Calculated properties

| Compound | Space group | Theory | Result |
|---|---|---|---|
| NaMgSbCl6 | P-31c | r2SCAN+rVV10 | V/N 25 Å³ per atom |
| Ni6CuB2 | Immm | DFT-r2SCAN | Re εr at 633 nm wavelength -8.7; ε2 at 633 nm 22 |